| Formula | Space group | Functional | Result |
|---|---|---|---|
| CsBaAlF6 | R-3m | r2SCAN meta-GGA | conventional cell volume (hexagonal axes, 54 atoms) 877.0 Å³ |
| CsKFe2S4 | Cmc21 | r2SCAN meta-GGA | unit cell volume 906.9 Å³; number of formula units Z 4 |
| CoMnS3 | P-1 | r2SCAN meta-GGA | unit cell volume (Z = 2) 164.6 Å³ |
| KSrP | P4/nmm | DFT (PBEsol) | unit cell volume (6 atoms) 209.7 Å³ |
| InGaN2 | P-4m2 | PBE+D4 | conventional cell volume (4 atoms) 53.67 Å³ |
| CaS2 | Immm | MACE-MPA-0 (machine-learned potential) | volume of the conventional unit cell (6 atoms) 142.4 Å³ |
| NiCo2FeSe4 | I-42m | r2SCAN meta-GGA | cell volume V 325.8 Å³; number of atoms in the cell 16 |
| cubic AlP | - | SCAN | volume of the unit cell 163.8 Å³; number of formula units Z 4 |
| Rb3NaCr2Br9 | P-3m1 | r2SCAN+U+rVV10 | unit cell volume 447.1 Å³; number of atoms in the cell 15 |
| Ta4MoVC6 | C2/m | r2SCAN meta-GGA | volume of the conventional unit cell 256.5 Å³; number of atoms in the cell 24 |
| AlNbMoO7 | P213 | HSE06+D3 | volume of the unit cell 668.4 Å³; number of formula units Z 4 |
| CaY6Mn5O18 | P21 | r2SCAN+U | unit cell volume (60 atoms) 694.8 Å³ |
| CdZnSSe | R3m | PET-MAD-S 1.6 (machine-learned potential) | conventional cell volume (hexagonal axes) 287.9 Å³; number of formula units Z 3 |
| CPb2O6 | C2 | revPBE | volume of the unit cell 237.0 Å³; number of atoms in the cell 18; volume per atom 13.17 Å³ |
| famatinite-type Cu3AsSe4 | - | r2SCAN meta-GGA | unit cell volume 342.5 Å³; number of formula units Z 2 |
| Ta2C | P-31m | HSE06 hybrid DFT | volume of the conventional unit cell (9 atoms) 123.4 Å³ |
| Cr | Im-3m | DFT (PBEsol) | volume of the unit cell 22.30 Å³; number of atoms in the cell 2 |
| TiAlO3 | R-3 | r2SCAN meta-GGA | unit cell volume (hexagonal axes) 286.1 Å³; number of formula units Z 6 |
| CaCu2Al | R-3m | WC | unit cell volume (hexagonal axes, 12 atoms) 227.4 Å³; volume per atom 18.95 Å³ |
| BaGe2Te3Se2 | Fd-3m | r2SCAN+rVV10 | unit cell volume 4175 Å³; number of atoms in the cell 128 |
| NdNi2Sb2 | P4/nmm | r2SCAN meta-GGA | cell volume V (10 atoms) 197.6 Å³ |
| Pd3SeS3Cl2 | Cm | r2SCAN meta-GGA | conventional cell volume 398.5 Å³; number of atoms in the cell 18; volume per atom 22.14 Å³ |
| B2Ga2Al3As7 | R3m | DFT (PBEsol) | cell volume V (hexagonal axes) 845.6 Å³; number of atoms in the cell 42; volume per atom 20.13 Å³ |
| CaPdH2 | P4/mmm | r2SCAN meta-GGA | unit cell volume (Z = 1) 48.00 Å³ |